{"formula": "Ba3Lu2MoO9 (barium lutetium molybdenum oxide)", "sg": "P-3m1, No. 164", "xc": "r²SCAN", "calculated band gap [eV]": 1.93}
{"formula": "(111) half-Heusler MgPtSb surface", "sg": "F-43m, No. 216", "case": "top layer Mg, then Pt", "xc": "r²SCAN", "work function φ [eV]": 3.02}
{"formula": "Ir2B3 (iridium boride)", "sg": "P63/mmc, No. 194", "xc": "PBEsol with spin–orbit coupling", "Tc (μ* = 0.10) [K]": 4.1, "Tc (μ* = 0.16) [K]": 2.1}
{"formula": "Y2Co(SO4)2(TeO3)2", "sg": "P-1, No. 2", "case": "T = 300 K", "xc": "r2SCAN+U", "grain-interior phonon thermal conductivity parallel to c at 100 nm grain size [W/m·K]": 1.1}
{"formula": "SrCa4O5 (strontium calcium oxide)", "sg": "C2/m, No. 12", "case": "nitrogen on the oxygen site, 2c position, (x, y, z) = (0, 0, 0.5), growth chemical potentials minimizing the defect's E_form", "xc": "r2SCAN with HSE06 band edges", "defect formation energy ΔHD,q (q = +2, EF = EV) [eV]": -0.34, "defect formation energy ΔHD,q (q = +1, EF = EV) [eV]": 0.07, "defect formation energy ΔHD,q (q = 0, EF = EV) [eV]": 1.19, "defect formation energy ΔHD,q (q = -1, EF = EV) [eV]": 3.60}
{"formula": "intermetallic NbV5Ru6", "sg": "Cmmm, No. 65", "xc": "r²SCAN", "V–Ru nearest-neighbor distance [Å]": 2.58, "Nb–Ru nearest-neighbor distance [Å]": 2.67}
{"formula": "Nb3B3C", "sg": "Cmcm, No. 63", "case": "neutral carbon-site vacancy, C-rich growth conditions", "xc": "r²SCAN", "formation energy of the unrelaxed defect [eV]": 1.53, "Δμ_tot [Bohr magnetons]": 0.0}
{"formula": "Ti6GaC (titanium gallium carbide)", "sg": "R-3, No. 148", "case": "(11-20)-oriented surface, slab thickness = 11.6 Å", "xc": "r²SCAN", "work function φ [eV]": 3.57}
{"formula": "Lu2(CN2)3", "sg": "R-3c, No. 167", "xc": "r²SCAN", "mh* (ab plane) [m₀]": 4.1, "mh* along c [m₀]": 1.1}
{"formula": "C10H18O4Sn2", "sg": "P-1, No. 2", "xc": "HSE06", "calculated band gap [eV]": 4.46}
{"formula": "Ba2AlSnS5 (barium aluminum tin sulfide)", "sg": "Cmc21, No. 36", "xc": "r2SCAN+rVV10", "S 3p PDOS per atom integrated over occupied states": 5.0, "band center ε_3p − EF of occupied S states [eV]": -2.98}
{"formula": "K2SI3Br3", "sg": "Fmm2, No. 42", "xc": "HSE06", "calculated band gap [eV]": 1.52}
{"formula": "Th2SeI2", "sg": "R-3m", "xc": "r2SCAN+D4", "bulk elastic modulus [GPa]": 26}
{"formula": "Pt2CuSn", "sg": "P4/mmm", "case": "119Sn Mössbauer spectrum", "xc": "r²SCAN", "isomeric shift of Sn referred to CaSnO3 or SnO2 [mm/s]": 1.34, "ΔEQ(Sn) [mm/s]": 0.42, "main component Vzz of the EFG tensor at Sn [×10²¹ V/m²]": -5.02, "η of the EFG at Sn": 0.00}
{"formula": "CH8BN", "sg": "Pnma, No. 62", "xc": "r2SCAN+rVV10", "calculated minimum direct energy gap [eV]": 6.78}
{"formula": "AgGaSn3", "sg": "C2/m", "xc": "r²SCAN", "absorption cross section per unit volume of a small sphere in water from 400 to 700 nm [μm²/μm³]": 9.5, "absorption cross section per unit volume of a small sphere in water from 700 to 1350 nm [μm²/μm³]": 2.8}
{"formula": "intermetallic TaFeCoPt", "sg": "Pmmm, No. 47", "xc": "r²SCAN", "magnitude of the Ta quadrupole coupling constant [MHz]": 267, "max. NQR freq. (Ta) [MHz]": 53.4, "main component Vzz of the EFG tensor at Fe [×10²¹ V/m²]": 3.62, "η of the EFG at Fe": 0.28}
{"formula": "intermetallic Ni5Pt6Ga", "sg": "Immm, No. 71", "xc": "r²SCAN", "total DOS at the Fermi energy calculated with SOC [per eV per atom]": 0.89}
{"formula": "K3AsSe4", "sg": "Pnma, No. 62", "xc": "r2SCAN+rVV10", "elastic constant C44 [GPa]": 9.1, "elastic constant C55 [GPa]": 7.7, "elastic constant C66 [GPa]": 15.2}
{"formula": "Au(111) on top of TiO2(101) (anatase type)", "xc": "r2SCAN+rVV10 with HSE06 band edges", "φBn [eV]": 0.37, "experimental value": "Au on TiO2: Schottky barrier for electrons = 1 eV (film, approximate, air pressure lowered to 40 mbar, current-voltage)"}
{"formula": "alpha-quartz SiO2", "sg": "P3221", "case": "S on O's site next to interstitial Na", "xc": "HSE06", "complex binding energy (S_O[0] + Na_i[0] ⇌ (S_O–Na_i)[0], positive means attraction) [eV]": 0.48}
{"formula": "Ag2FeAlO4 (silver iron aluminum oxide)", "sg": "P-3m1, No. 164", "xc": "r2SCAN+U", "O c-axis RMS displacement at 298 K [Å]": 0.069, "square root of the mean-square displacement (MSD) of O along an axis normal to c at 298 K [Å]": 0.074}
{"formula": "BaFe4O7 (barium iron oxide)", "sg": "P63/m, No. 176", "case": "(10-11)-oriented surface, top layer O, then O and Fe, from the bulk band edges", "xc": "r2SCAN+U", "E_vac − E_CBM [eV]": 3.08}
{"formula": "Pm-3m VTc(100) on I-42d AgInTe2(001)", "xc": "r2SCAN+rVV10 with HSE06 band edges", "remark": "this method failed a lab check: a barrier's change between two metals on one substrate", "φBn [eV]": 0.41, "φBp [eV]": 0.39}